Simulation summary

With r2SCAN+U, we obtain for perovskite VScO3(121) (remark: with the H2O split) an adsorption energy for H2O bound to a cationic metal or metalloid centre of -1.58 eV and a relative energy of adsorption ΔEad(CO) − ΔEad(H2O) at a surface metal or metalloid ion of 0.75 eV.
Calculations on the (010) surface of Bi4ZnW3O16 [Ccc2] (on: cation) with DFT-r2SCAN yield an adsorption energy for H2O bound to a cationic metal or metalloid centre of -1.76 eV, an adsorption energy for NH3 bound to a cationic metal or metalloid centre of -1.86 eV and a relative energy of adsorption ΔEad(H2O) − ΔEad(NH3) at a surface metal or metalloid ion of 0.10 eV.